Calculated properties

According to r²SCAN, FeMnN3Si [C2] has a total spin moment per formula unit of 0.00 μB.
At the vdW-DF3-opt2 level, Nb5Se2 [I4/mmm] shows a total spin moment per formula unit of 0.00 μB.
According to r²SCAN, Sr4Ag2HgCd3V6O24 [P1] has a total spin moment per formula unit of 0.00 μB.
According to r2SCAN+rVV10, AuBiRa2 [Fm-3m] has a total spin moment per formula unit of 0.00 μB.
According to r²SCAN, MnZn2 [P6/mmm] has a total spin moment per formula unit of 0.00 μB.
According to r²SCAN, CsRbCr2F6 [P4/m] has a total spin moment per formula unit of 0.00 μB.
According to r²SCAN, AlB4NO6 [P-6] has a total spin moment per formula unit of 0.00 μB.
At the GGA-PBE level, BaBiBrO2 [Cmcm] shows a total spin moment per formula unit of 0.00 μB.
At the GGA-PBEsol level, AlB2-type B2Ta shows a total spin moment per formula unit of 0.00 μB.
According to GGA-PBE, Ca2In8Mn [P4/mmm] has a total spin moment per formula unit of 0.00 μB.
According to r2SCAN+rVV10, K2Se3Sn [P21/c] has a total spin moment per formula unit of 0.00 μB.
At the r²SCAN level, Cd3Mn3Se4Te2 [P3m1] (remark: not the ground state) shows a total spin moment per formula unit of 15.0 μB.
According to r2SCAN+U, F6KMo2 [I-4m2] has a total spin moment per formula unit of 1.00 μB.
According to r²SCAN, CoMgNi [Amm2] has a total spin moment per formula unit of 2.00 μB.
According to revPBE, Mn2IrPd [P4/mmm] (remark: not the ground state) has a total spin moment per formula unit of 8.73 μB.
According to r²SCAN, Co2La5Pd [I4/mcm] has a total spin moment per formula unit of 0.00 μB.